DFT results

Compound  Symmetry  System  Theory  Remark  Result
Ca7LaCo8N8  P-4m2  double counting: fixed, bands: r2scan, kelvin: 300  r2SCAN+DMFT at 300 K with a fixed double counting  -  magnetic ions' share of the states at the poorer edge of the gap by DMFT, taken as 0 if there is no gap or a wide band sets it 0.00 %
MnIr₇  Fm3̄m, no. 225  -  PBEsol+DMFT at 600 K with a fixed double counting  -  magnetic ions' share of the states at the poorer edge of the gap by DMFT, taken as 0 if there is no gap or a wide band sets it 0.00 %; mean lasting moment of the Mn atoms by DMFT 2.70 μB
G-phase Ta₆Co₁₆Ge₇  -  -  r2SCAN+DMFT at 600 K with a fixed double counting  -  magnetic ions' share of the states at the poorer edge of the gap by DMFT, taken as 0 if there is no gap or a wide band sets it 0.00 %
Co4NiIr5  P2/c  double counting: fixed, bands: pbesol, kelvin: 600  PBEsol+DMFT at 600 K with a fixed double counting  -  magnetic ions' share of the states at the poorer edge of the gap by DMFT, taken as 0 if there is no gap or a wide band sets it 0.00 %
Fe₂GeSi  P2₁, no. 4  double counting: fixed, bands: pbesol, kelvin: 600  PBEsol+DMFT at 600 K with a fixed double counting  -  magnetic ions' share of the states at the poorer edge of the gap by DMFT, taken as 0 if there is no gap or a wide band sets it 0.00 %
YCr2Fe2Al8  Fmmm  double counting: fixed, bands: pbesol, kelvin: 600  PBEsol+DMFT at 600 K with a fixed double counting  -  magnetic ions' share of the states at the poorer edge of the gap by DMFT, taken as 0 if there is no gap or a wide band sets it 0.00 %
Mg₄Mo₂O₉  C2/c, no. 15  -  r2SCAN+DMFT at 600 K  -  magnetic ions' share of the states at the poorer edge of the gap by DMFT, taken as 0 if there is no gap or a wide band sets it 72 %
AgMo₆Se₈ Chevrel phase  -  -  PBEsol+DMFT at 600 K with a fixed double counting  -  magnetic ions' share of the states at the poorer edge of the gap by DMFT, taken as 0 if there is no gap or a wide band sets it 0.00 %
TaV₄Mn  F4̄3m, no. 216  double counting: fixed, bands: r2scan, kelvin: 600  r2SCAN+DMFT at 600 K with a fixed double counting  -  magnetic ions' share of the states at the poorer edge of the gap by DMFT, taken as 0 if there is no gap or a wide band sets it 0.00 %
CaNiPd6  Fm-3m  double counting: fixed, bands: pbesol, kelvin: 600  PBEsol+DMFT at 600 K with a fixed double counting  -  magnetic ions' share of the states at the poorer edge of the gap by DMFT, taken as 0 if there is no gap or a wide band sets it 0.00 %
Fe₃Ir₅  Cmmm, no. 65  -  r2SCAN+DMFT at 600 K with a fixed double counting  -  magnetic ions' share of the states at the poorer edge of the gap by DMFT, taken as 0 if there is no gap or a wide band sets it 0.00 %
FeCoGe2  P21  double counting: fixed, bands: pbesol, kelvin: 600  PBEsol+DMFT at 600 K with a fixed double counting  -  magnetic ions' share of the states at the poorer edge of the gap by DMFT, taken as 0 if there is no gap or a wide band sets it 0.00 %; mean lasting moment of the Fe atoms by DMFT 0.77 μB
Ca2La7Ni3N9  C2/m  double counting: fixed, bands: pbesol, kelvin: 600  PBEsol+DMFT at 600 K with a fixed double counting  -  magnetic ions' share of the states at the poorer edge of the gap by DMFT, taken as 0 if there is no gap or a wide band sets it 0.00 %
Fe13Pt3  Amm2  -  r2SCAN+DMFT at 600 K with a fixed double counting  -  magnetic ions' share of the states at the poorer edge of the gap by DMFT, taken as 0 if there is no gap or a wide band sets it 0.00 %; mean lasting moment of the Fe atoms by DMFT 2.12 μB
SrRuO4  I41/a  -  r2SCAN+DMFT at 600 K  -  magnetic ions' share of the states at the poorer edge of the gap by DMFT, taken as 0 if there is no gap or a wide band sets it 46 %
Ti₄MoC₅  R3̄m, no. 166  -  PBEsol+DMFT at 600 K with a fixed double counting  -  magnetic ions' share of the states at the poorer edge of the gap by DMFT, taken as 0 if there is no gap or a wide band sets it 0.00 %
RbV5Se8  C2/m  u: 3.9, double counting: fixed, bands: pbesol, kelvin: 600  PBEsol+DMFT at 600 K with U = 3.9 eV and a fixed double counting  -  magnetic ions' share of the states at the poorer edge of the gap by DMFT, taken as 0 if there is no gap or a wide band sets it 0.00 %
V₂CoC₂  I4/mmm, no. 139  double counting: fixed, bands: pbesol, kelvin: 600  PBEsol+DMFT at 600 K with a fixed double counting  -  magnetic ions' share of the states at the poorer edge of the gap by DMFT, taken as 0 if there is no gap or a wide band sets it 0.00 %
Pr₄FeSn₈  Pmm2, no. 25  j: 0.4, double counting: following, bands: pbesol, kelvin: 600  PBEsol+DMFT at 600 K with J = 0.4 eV  4f levels left out  magnetic ions' share of the states at the poorer edge of the gap by DMFT, taken as 0 if there is no gap or a wide band sets it 0.00 %
orthorhombic TiNiSi  -  -  PBEsol+DMFT at 600 K with a fixed double counting  -  magnetic ions' share of the states at the poorer edge of the gap by DMFT, taken as 0 if there is no gap or a wide band sets it 0.00 %
MgCoPt₂  P4/mmm, no. 123  double counting: fixed, bands: r2scan, kelvin: 600  r2SCAN+DMFT at 600 K with a fixed double counting  -  magnetic ions' share of the states at the poorer edge of the gap by DMFT, taken as 0 if there is no gap or a wide band sets it 0.00 %
Nb3CrSb8  Pm  double counting: fixed, bands: pbesol, kelvin: 600  PBEsol+DMFT at 600 K with a fixed double counting  -  magnetic ions' share of the states at the poorer edge of the gap by DMFT, taken as 0 if there is no gap or a wide band sets it 0.00 %
LiV₂O₅  Pmn2₁, no. 31  -  PBEsol+DMFT at 600 K  -  magnetic ions' share of the states at the poorer edge of the gap by DMFT, taken as 0 if there is no gap or a wide band sets it 26 %
FeSi  P2₁/c, no. 14  double counting: fixed, bands: pbesol, kelvin: 600  PBEsol+DMFT at 600 K with a fixed double counting  -  magnetic ions' share of the states at the poorer edge of the gap by DMFT, taken as 0 if there is no gap or a wide band sets it 0.00 %